DFT results

[an optimally tuned hybrid (PBE-based)] monoclinic Ba3 O12 Sc2 Sr1 Ta2 (P21/m, no. 11): tuned share of exact exchange at short range = 25.0 %, spread of the Wannier function that it's tuned on = 1.50 Å²
[an optimally tuned hybrid (PBE-based)] orthorhombic strontium thioaluminate (Cccm, no. 66): tuned share of exact exchange at short range = 37.4 %, spread of the Wannier function that it's tuned on = 2.02 Å²
[an optimally tuned hybrid (PBE-based)] orthorhombic ordered In0.5Al0.5F2 (Imma, no. 74): tuned share of exact exchange at short range = 48.5 %, spread of the Wannier function that it's tuned on = 2.64 Å²
[an optimally tuned hybrid (PBE-based)] monoclinic ordered Ga0.25Al0.75N (Cm, no. 8): tuned share of exact exchange at short range = 30.1 %, spread of the Wannier function that it's tuned on = 1.33 Å²
[an optimally tuned hybrid (PBE-based)] tetragonal La1 Na14 O20 Si4 Tc1 (I-4, no. 82): tuned share of exact exchange at short range = 35.8 %, spread of the Wannier function that it's tuned on = 2.15 Å²
[an optimally tuned hybrid (PBE-based)] β-BaCu2S2: tuned share of exact exchange at short range = 25.9 %, spread of the Wannier function that it's tuned on = 0.68 Å²
[an optimally tuned hybrid (PBE-based)] cubic Ba2 O6 Te1 Zn1 (Fm-3m, no. 225): tuned share of exact exchange at short range = 24.4 %, spread of the Wannier function that it's tuned on = 1.32 Å²
[an optimally tuned hybrid (PBE-based)] monoclinic As2 Ge3 P1 (C2/m, no. 12): tuned share of exact exchange at short range = 23.9 %, spread of the Wannier function that it's tuned on = 3.66 Å²